When valence-band holes in tetragonal copper tungsten selenide (No. 111) is calculated with r2SCAN + SOC (remark: The undoped crystal's own electrons and holes change the coefficient by 10 μV/K or more up to 10¹⁸ per cm³ at 900 K, and the second set's often at heavier doping and lower temperature too. Those values hang on the gap, and on giving electrons and holes the same relaxation time. r2SCAN usually makes a gap too narrow. HSE06 gives these bands a gap of 1.59 eV), the 900 K Seebeck coefficient when doped to 1e+18 carriers per cubic centimeter is 552 μV K⁻¹, the 900 K Seebeck coefficient when doped to 1e+19 carriers per cubic centimeter is 545 μV K⁻¹, the 900 K Seebeck coefficient when doped to 1e+20 carriers per cubic centimeter is 351 μV K⁻¹ and the 900 K Seebeck coefficient when doped to 1e+21 carriers per cubic centimeter is 165 μV K⁻¹.